HSE06 gives an ultrathin sheet of Ga$_2$Si$_2$P$_3$Br$_3$ (remark: doubtful) an ionization potential (IP) of 6.44 eV.
HSE06 predicts that a sheet of AgF has an ionization potential (IP) of 6.78 eV.
HSE06 gives a (100)-oriented surface of Ni(BF$_4$)F [C2/c] (terminated by F over NiBF$_3$, from the bulk band edges) a surface ionization potential (IP) of 9.22 eV.
r2SCAN predicts that the (210) surface of SrGa2As2 [P2/m] (ending in Ga over 2 Ga, from the bulk band edges) has a surface ionization potential (IP) of 3.44 eV.
HSE06 predicts that the (10-3) surface of C14H10Li2O6 [P21/c] (ending in H (out of C2H2O) over H (out of C2H2), C (out of C2H2O4), half a plane of C2H2, C, O (out of C2H2O), LiC, C2H2 (out of C2H2O), C4H4O4 (out of C6H6O4), C, C2HO (out of C2H2O) and LiC, from the bulk band edges) has a surface ionization potential (IP) of 5.48 eV.
r2SCAN+rVV10 gives a (100)-oriented surface of Y$_2$MgSe$_4$ [Fd$\bar{3}$m] (terminated by a half-occupied layer of Mg over Y$_2$Se$_4$, from the bulk band edges) a surface ionization potential (IP) of 5.66 eV.
r2SCAN predicts that a (10$\bar{1}$0)-oriented surface of Li$_3$FeSi$_2$O$_7$ [P6$_3$] has a surface ionization potential (IP) of 5.28 eV.
HSE06 gives the (102) surface of L-SbOF [Pnma] (ending in half a plane of Sb over F (out of OF), O and Sb, from the bulk band edges) a surface ionization potential (IP) of 5.69 eV.
r2SCAN predicts that a (100)-oriented surface of KSnBr$_3$ [Cmcm] (4.3 Å thick film) has a surface ionization potential (IP) of 5.24 eV.
HSE06 predicts that the (001) surface of BaLa2Te4 [Cmcm] (ending in half a plane of BaTe over Te, from the bulk band edges) has a surface ionization potential (IP) of 5.50 eV.
r2SCAN predicts that the (101) surface of LiGdCl4 [I41/a] (ending in Cl over Li, from the bulk band edges) has a surface ionization potential (IP) of 8.14 eV.
HSE06 predicts that a (111)-oriented surface of Ba$_3$SiI$_2$ [Fddd] (terminated by Ba over I, from the bulk band edges) has a surface ionization potential (IP) of 2.58 eV.
PBEsol predicts that a (001)-oriented surface of CaGeO$_3$ [C2/c] (5.4 Å thick film) has a surface ionization potential (IP) of 6.01 eV.
HSE06 gives a (110)-oriented surface of cubic perovskite LaCrO$_3$ (terminated by a half-occupied layer of O over LaCrO, from the bulk band edges) a surface ionization potential (IP) of 6.11 eV.
r2SCAN+rVV10 predicts that a (001)-oriented surface of pyrite-type FeTe$_2$ (9.3 Å thick film) has a surface ionization potential (IP) of 4.93 eV.
r2SCAN+U gives the (001) surface of CaFe4O6 [Cmcm] (ending in O over Fe, from the bulk band edges) a surface ionization potential (IP) of 5.29 eV.
r2SCAN predicts that the (31-1) surface of Ag2TiO3 [C2/c] has a surface ionization potential (IP) of 5.85 eV.
r2SCAN predicts that the (10-10) surface of Ba12Cl5F19 [P-62m] (ending in Cl over Ba, from the bulk band edges) has a surface ionization potential (IP) of 6.94 eV.
HSE06 gives a (001)-oriented surface of Zr$_2$FePdBi$_2$ [I$\bar{4}$2d] (terminated by Zr$_2$Bi$_2$ over FePd, from the bulk band edges) a surface ionization potential (IP) of 4.09 eV.
HSE12s gives the (010) surface of Sr2Zn3O5 [Immm] (6.3 Å film) a surface ionization potential (IP) of 5.42 eV.
r2SCAN+rVV10 gives the (110) surface of Ag3InAl2Se6 [I-4] (ending in Se over Ag3Al3Se4, from the bulk band edges) a surface ionization potential (IP) of 5.92 eV.
r2SCAN gives a (110)-oriented surface of CaAs$_2$O$_6$ [C2/c] a surface ionization potential (IP) of 7.38 eV.
r2SCAN gives the (103) surface of AgCuAl2S4 [I-42m] (ending in half a plane of Ag over S, from the bulk band edges) a surface ionization potential (IP) of 5.41 eV.
r2SCAN predicts that a (311)-oriented surface of Y$_2$CuO$_4$ [Cmce] (terminated by a half-occupied layer of O over 2 O and O, from the bulk band edges) has a surface ionization potential (IP) of 5.50 eV.
r2SCAN+U predicts that the (10-1) surface of CaNiH3BP2O10 [C2/c] (ending in O (out of 3 O) over PO, H, 2 O (out of 3 O) and O, from the bulk band edges) has a surface ionization potential (IP) of 9.65 eV.
HSE06 gives a (111)-oriented surface of Cr$_4$GeS$_8$ [F$\bar{4}$3m] (terminated by Ge over 4 S, from the bulk band edges) a surface ionization potential (IP) of 7.00 eV.
HSE06 gives the (11-20) surface of La3AgGeS7 [P63] (ending in half a plane of Ag2Ge2S2 over S, from the bulk band edges) a surface ionization potential (IP) of 6.13 eV.
PBEsol predicts that a (010)-cut slab of Al$_2$Si$_2$O$_7$ (thickness ≈ 12 Å, indices referred to the ordered cell, Sc substituted for the outermost Al) has an ionization potential (IP) of 5.61 eV.
r2SCAN+rVV10 predicts that a (110)-oriented surface of zinc-blende ZnSe has a surface ionization potential (IP) of 5.95 eV. In the lab, it shows a surface ionisation energy of 6.82 eV ((110) face, photothreshold).
r2SCAN predicts that a (10$\bar{1}$2)-oriented surface of Ba$_3$(BO$_3$)As [P6$_3$/mmc] has a surface ionization potential (IP) of 1.92 eV.
HSE06 gives a (10$\bar{1}$)-oriented surface of C$_{12}$H$_6$KN$_4$O$_2$S [P2$_1$/m] (terminated by H over H, C, a half-occupied layer of H, C, H, C, CH and N, from the bulk band edges) a surface ionization potential (IP) of 4.27 eV.
HSE06 gives a (100)-oriented surface of Sr$_6$TiO$_8$ [Fm$\bar{3}$m] (terminated by O over Sr$_4$O$_2$, from the bulk band edges) a surface ionization potential (IP) of 4.59 eV.